HSE06 predicts that a pair made of gallium incorporated on the hafnium sublattice and gallium incorporated on the hafnium sublattice in ordered Hf0.5Zr0.5O2 [No. 7] (ordered mixed crystal) has an Eb (Ga_{Hf} (q = -1) + Ga_{Hf} (q = -1) -> (Ga_{Hf}–Ga_{Hf}) (q = -2), > 0 is attractive) of 0.00 eV.

PBE0 gives a pair made of calcium incorporated on the hafnium sublattice and yttrium incorporated on the hafnium sublattice in monoclinic HfO2 [No. 14] (remark: the host may rearrange around Ca_Hf–Y_Hf(0); the host may rearrange around Ca_Hf(0)) an Eb (Ca_{Hf} (q = 0) + Y_{Hf} (q = 0) -> (Ca_{Hf}–Y_{Hf}) (q = 0), > 0 is attractive) of 0.80 eV.